Simulation summary

With r2SCAN meta-GGA, we obtain for Sc2Mg2Hf (#139) a mean atoms-in-molecules (AIM) basin volume for Sc of 15.9 Å³, a mean atoms-in-molecules (AIM) basin volume for Mg of 24.9 Å³ and a mean atoms-in-molecules (AIM) basin volume for Hf of 34.2 Å³.
With r2SCAN meta-GGA, we obtain for Ca6Ag5Sn (Immm) a Drude plasma energy ħΩ_p of 4.02 eV, a r.m.s. Fermi speed of 5.45 ×10⁵ m/s, a λ × ρ0 of 17.8 ×10⁻¹⁶ Ω m², a lowest Drude plasma frequency of 3.75 eV, a maximum plasma frequency of 4.19 eV and a resistivity × MFP along the best axis of 16.7 ×10⁻¹⁶ Ω m².
With DFT (PBEsol), we obtain for RbAgH2I4 (I222) an E_f of -0.59 eV per atom.
Calculations on Ni7SnAs2 (I4/mmm) with r2SCAN meta-GGA yield a number of electrons in occupied 3d states per Ni atom of 8.9, an occupied Ni 3d band center relative to the Fermi level of -2.09 eV, a number of electrons in occupied 5s states per Sn atom of 1.4, an occupied Sn 5s band center relative to the Fermi level of -8.92 eV, a number of electrons in occupied 5p states per Sn atom of 3.1 and an occupied Sn 5p band center relative to the Fermi level of -4.50 eV.